Q: What does r²SCAN give for NiCuSb2 in P-3m1, no. 164?
A: The conventional cell volume is 73.12 Å³ and the number of formula units Z is 1.

Task: estimate the r²SCAN result for Sn3N4 in I-43d.
Answer: unit cell volume 416.6 Å³, number of atoms in the cell 28 and volume per atom 14.88 Å³

Q: What does GGA-PBEsol give for SrMg2Pt3 in P6/mmm, no. 191?
A: The volume of the unit cell is 114.6 Å³ and the number of atoms in the cell is 6.

Q: What does PET-OMat-S (machine-learned potential) give for LiSr3CaGaAs4 in Cm, no. 8?
A: The conventional cell volume is 546.9 Å³ and the number of formula units Z is 2.